Computed values

r2SCAN+rVV10 gives RbAmSe₂ (R3̄m, #166) a cell volume V (hexagonal axes, Z = 3) of 379.9 Å³ and a volume per atom of 31.66 Å³.